Computed values

crystal  space group  case  functional  remark  result
GaAl3Sb4  P-43m, no. 215  -  r²SCAN+rVV10  -  mean Bader charge (Ga) 0.40 e; mean Bader charge (Al) 1.81 e; mean Bader charge (Sb) -1.46 e
chalcopyrite beryllium silicon nitride  -  Be(Si) center  DD-RSH-CAM  -  transition level above valence band (+1/0) 1.52 eV; transition level below conduction band (+1/0) 4.29 eV; transition level above valence band (0/-1) 1.98 eV; transition level below conduction band (0/-1) 3.82 eV
CsTbS2  R-3m, no. 166  holes in the valence band  HSE06  -  highest power factor over relaxation time (300 K) 11 ×10¹⁰ W/(m K² s); highest power factor over relaxation time (600 K) 35 ×10¹⁰ W/(m K² s); highest power factor over relaxation time (900 K) 60 ×10¹⁰ W/(m K² s)
8H-silicon carbide  -  Fe(Si) center (site 1 of 4), 3.12% Fe  GFN1-xTB (tight binding)  -  theoretical gap between filled and empty levels 0.484 eV
Tl3PaPu2Te6  C2/m, no. 12  -  r²SCAN+rVV10  -  states at the Fermi level per eV per atom of its element (Te 5s) 0.002; states at the Fermi level per eV per atom of its element (Te 5p) 0.021
full-Heusler Ni2ZrIn  -  -  r²SCAN  -  superconducting temperature at other mu star (0.10) 3.8 K; superconducting temperature at other mu star (0.16) 1.8 K
TaNi2Te3  P21/m, no. 11  -  r²SCAN+rVV10  metallic, and in good metals electrons carry most of the heat  bulk over shear modulus 1.89; longitudinal sound speed 2.78 km/s; transverse sound speed 1.55 km/s; mean sound speed 1.73 km/s; Debye temperature 181 K; minimum lattice thermal conductivity 0.41 W/(m K)
LaAu5In  I-4m2, no. 119  -  r²SCAN  -  bulk modulus 114 GPa